compound	space group	theory	result
Fe5Co3Ni2	C2/m	MACE-MPA-0 (machine-learned potential)	unit-cell volume (Z = 2) 233.8 Å³; volume per atom 11.69 Å³
TlCdICl2	C2/c	r2SCAN+rVV10	unit cell volume (Z = 4) 594.6 Å³; volume per atom 29.73 Å³